Compound, Symmetry, Method, Net moment without 4f moments [μB per formula unit]
monoclinic Cs2Ho2PuS6, C2/m, r2SCAN+rVV10, 0.00